Calculated properties

* δ-TiN: GFN1-xTB (tight binding) conventional cell volume (8 atoms) 73.51 Å³
* TaMo (space group Fd-3m): LAK unit-cell volume 279.1 Å³, number of formula units Z 8
* Pb2Si (space group Fm-3m): RPBE volume of the conventional unit cell (12 atoms) 377.8 Å³, volume per atom 31.49 Å³
* HfVN2 (space group P-6m2): MACE-MPA-0 (machine-learned potential) unit cell volume (4 atoms) 40.69 Å³, volume per atom 10.17 Å³
* Co4IrPtNi2Al8 (space group Fmm2): MACE-MPA-0 (machine-learned potential) unit cell volume (Z = 4) 795.0 Å³
* WNi3Mg2 (space group P4/mmm): MS-B86bl unit cell volume 80.99 Å³, number of atoms in the cell 6
* CoIrO4 (space group P-421m): PBE unit cell volume (Z = 2) 118.6 Å³
* KZr3Se4 (space group P-6m2): r²SCAN unit cell volume 179.0 Å³, number of formula units Z 1